Computed values

When Cu₂ZrTe₃ (space group C2/m, #12) is calculated with HSEsol, the unit-cell volume (24 atoms) is 586.8 Å³ and the volume per atom is 24.45 Å³.